{"compound": "Ti₂PtNiSi₂", "space_group": "Pmc2₁", "method": "PBE", "cell volume [Å³]": 169.2, "number of atoms in the cell": 12}
{"compound": "NaMn₃ZnAs₃", "space_group": "R3̄m", "method": "r2SCAN", "conventional cell volume (hexagonal axes) [Å³]": 929.8, "number of formula units Z": 6}
{"compound": "lautite (CuAsS)", "method": "PET-MAD-S 1.6 (machine-learned potential)", "unit cell volume [Å³]": 232.1, "number of atoms in the cell": 12}
{"compound": "Hg₂Mg₂SSe₃", "space_group": "Cm", "method": "HSE06", "unit cell volume (16 atoms) [Å³]": 432.2}
{"compound": "MgCd2ZnO4", "space_group": "Amm2", "method": "MACE-MPA-0 (machine-learned potential)", "conventional cell volume (16 atoms) [Å³]": 244.2}
{"compound": "rock-salt PbTe", "method": "SevenNet-0 (machine-learned potential)", "unit cell volume (Z = 4) [Å³]": 283.3}
{"compound": "Ca₂Ni₃Rh", "space_group": "R3̄m", "method": "r2SCAN+rVV10", "unit cell volume (hexagonal axes) [Å³]": 277.7, "number of atoms in the cell": 18}
{"compound": "IrCoNi₂Al₄", "space_group": "I4mm", "method": "PBEsol", "unit cell volume [Å³]": 194.0, "number of atoms in the cell": 16}
{"compound": "CeCo₂Al₆", "space_group": "P4/mmm", "method": "r2SCAN", "conventional cell volume (Z = 1) [Å³]": 146.2}
{"compound": "CsYHgSe₃", "space_group": "Cmcm", "method": "HSEsol", "volume of the unit cell (Z = 4) [Å³]": 734.4, "volume per atom [Å³]": 30.60}
{"compound": "Mn₂FeNi", "space_group": "P2/m", "method": "MEAM (force field)", "unit-cell volume [Å³]": 47.76, "number of formula units Z": 1}
{"compound": "Al5InP3As3", "space_group": "Cm", "method": "r2SCAN", "volume of the unit cell (Z = 2) [Å³]": 539.2}
{"compound": "Si4Ge3Sn", "space_group": "Cm", "method": "r2SCAN", "unit cell volume (16 atoms) [Å³]": 363.1}
{"compound": "Pt₁₁In₅", "space_group": "P2/m", "method": "r2SCAN", "unit cell volume [Å³]": 264.5, "number of atoms in the cell": 16, "volume per atom [Å³]": 16.53}
{"compound": "Ti₂NbTe₆", "space_group": "P3̄1m", "method": "r2SCAN+rVV10", "unit cell volume (Z = 1) [Å³]": 246.5}
{"compound": "ZrNiSi₄", "space_group": "R3̄m", "method": "LDA", "volume of the conventional unit cell (hexagonal axes) [Å³]": 271.9, "number of formula units Z": 3}